{"compound": "Pd5Pt4 intermetallic", "space_group": "I4/mmm", "method": "DFT (r2SCAN)", "Drude plasma frequency [eV]": 7.81, "root-mean-square Fermi velocity [×10⁵ m/s]": 5.01, "interconnect figure of merit ρλ [×10⁻¹⁶ Ω m²]": 4.71, "smallest principal plasma frequency [eV]": 7.59, "plasma frequency along the direction where it is highest [eV]": 8.22, "figure of merit ρλ along the optimal transport axis [×10⁻¹⁶ Ω m²]": 4.08}